Calculated properties

According to optB86b-vdW, Si2Te (space group Cmcm) has a unit cell volume (12 atoms) of 309.4 Å³ and a volume per atom of 25.78 Å³.
According to r2SCAN+D3(BJ), Sc2InN3 (space group P-3m1) has a unit cell volume of 69.96 Å³, a number of formula units Z of 1 and a volume per atom of 11.66 Å³.
According to DFT (LDA), Ge2Pb7C (space group R3m) has a unit cell volume (hexagonal axes, Z = 3) of 893.5 Å³.
According to DFT-PBE, Ti4Mn2BeOs (space group P4/mmm) has a unit cell volume (8 atoms) of 109.1 Å³.